Simulation summary

According to r2SCAN meta-GGA, rhombohedral AgBa6Rh (R-3) (remark: metallic, and in good metals electrons carry most of the heat) has a K/G of 2.08, a vl of 2.19 km/s, a speed of sound (transverse waves) of 1.18 km/s, an average acoustic velocity of 1.32 km/s, a characteristic Debye temperature Θ of 105 K and a minimum lattice contribution to the thermal conductivity of 0.18 W/mK. At the HSE06 hybrid DFT level, cubic Ba2O6RuTb (Fm-3m) (remark: 4f levels left out) shows a calculated smallest direct gap of 2.38 eV. According to HSE06+SOC, holes in Ag2MgP2S6 (C2/c) has a max. power factor/τ (T = 300 K) of 14 ×10¹⁰ W/(m K² s), a max. power factor/τ (T = 600 K) of 32 ×10¹⁰ W/(m K² s) and a max. power factor/τ (T = 900 K) of 42 ×10¹⁰ W/(m K² s). At the r2SCAN meta-GGA level, tetragonal AsLu2O8V (I-4m2) shows a direction-averaged optical dielectric constant of 3.778, a long-wavelength index of refraction (isotropic average) of 1.944 and a signed birefringence (nε − nω) of 0.157. At the r2SCAN meta-GGA level, monoclinic CaO3Tl4 (Cc) shows a calculated smallest direct gap of 1.61 eV. At the r2SCAN meta-GGA level, CoNiP (P4/nmm) shows a Ni quadrupolar coupling constant CQ (absolute value) of 8.25 MHz, a Ni NQR frequency ν_NQR (highest line) of 4.13 MHz, a Vzz(P) of -2.90 ×10²¹ V/m² and a phosphorus electric field gradient (EFG) asymmetry parameter of 0.00. At the r2SCAN meta-GGA level, tetragonal As2Gd2O2VZn (P-4m2) shows a 5d orbital population per Gd atom (occupied states) of 1.4, a band center ε_5d − EF of occupied Gd states of -4.83 eV, a 4f orbital population per Gd atom (occupied states) of 7.1, a band center ε_4f − EF of occupied Gd states of -5.35 eV, a 3d orbital population per V atom (occupied states) of 4.0 and a band center ε_3d − EF of occupied V states of -1.76 eV. At the r2SCAN meta-GGA level, orthorhombic Co3Ga4Hf2 (Fmmm) shows a Ga quadrupolar coupling constant CQ (absolute value) of 25.7 MHz and a Ga NQR frequency ν_NQR (highest line) of 13.5 MHz. At the r2SCAN meta-GGA level, Co2IrSn (I4/mmm) shows a theoretical density of 12.72 g/cm^3, an energy relative to competing phases of 209 meV/atom, a cohesive energy of the solid of 4.88 eV atom⁻¹ and a DOS at the Fermi level of 0.54 per eV per atom. At the r2SCAN+U level, orthorhombic O5VY2 (P2_12_12_1) shows a Vzz(V) of 7.61 ×10²¹ V/m², a vanadium electric field gradient (EFG) asymmetry parameter of 0.55, a V quadrupolar coupling constant CQ (absolute value) of 9.57 MHz and a V NQR frequency ν_NQR (highest line) of 1.99 MHz. According to r2SCAN meta-GGA, F on O's site next to Ta on Hf's site in HfZrO4 (Pc) (an ordered alloy) (remark: F_O–Ta_Hf(-6) may not be converged; some electrons of F_O–Ta_Hf(-6) may be the host's own) has a (−6/−2) level relative to the valence band maximum of 4.62 eV. According to r2SCAN+rVV10, monoclinic C3H8N2O (P2_1/c) has an E_hull of 60 meV/atom, a cohesive energy of the solid of 4.26 eV atom⁻¹ and a theoretical density of 1.28 g/cm^3.